{"formula": "Zn2TiSnO6", "sg": "R3", "xc": "PBEsol", "volume of the unit cell (hexagonal axes, 30 atoms) [Å³]": 325.2}